First-principles data

According to HSE06+D3(BJ), Nb3Sn2S5Se5 [P3m1] has a unit cell volume of 308.2 Å³ and a number of atoms in the cell of 15. At the LDA level, Li2PtH4 [I4/mmm, #139] shows a unit cell volume of 123.4 Å³, a number of formula units Z of 2 and a volume per atom of 8.815 Å³. At the SevenNet-l3i5 (machine-learned potential) level, magnesium boronitride [P4/mmm, #123] shows a unit cell volume (Z = 1) of 76.30 Å³. According to SevenNet-0+D3(BJ) (machine-learned potential), ZnS2C2O6F6 [R-3, #148] has a unit cell volume (hexagonal axes, Z = 3) of 667.3 Å³.